First-principles data

compound, symmetry, method, total spin magnetic moment with spin-orbit coupling [μB per formula unit]
AlAuPd14, Amm2, DFT (r2SCAN), 2.67